formula, symmetry, system, theory, thermoelectric power at 900 K and a carrier density of 1e+18 cm⁻³ [μV/K], thermoelectric power at 900 K and a carrier density of 1e+19 cm⁻³ [μV/K], thermoelectric power at 900 K and a carrier density of 1e+20 cm⁻³ [μV/K], thermoelectric power at 900 K and a carrier density of 1e+21 cm⁻³ [μV/K]
hexagonal LaSeF, "P6_3/mmc, #194", hole transport, HSE06 with spin–orbit coupling, 671, 473, 280, 119